We ran r²SCAN on monoclinic InAl2P2Sb (space group Cm, no. 8) (uniaxial strain ε = +2.4% along [100]) and found that its lowest zone-center optical phonon frequency (negative if imaginary) is 73.46 cm⁻¹, its Tr(κL)/3 at 300 K is 21.81 W/m·K and its Tr(κL)/3 at 300 K with zero isotopic mass variance is 21.98 W/m·K.

We ran GGA-PBEsol on TaWGeSi3 (space group P4mm) (-1.6% biaxial strain in the (100) plane) and found that its lowest zone-center optical phonon frequency (negative if imaginary) is 138.3 cm⁻¹.